Crystal	Space group	Method	Unit cell volume [Å³]	Number of formula units Z
YAuIn	P-62m	PET-OMat-S (machine-learned potential)	208.8	3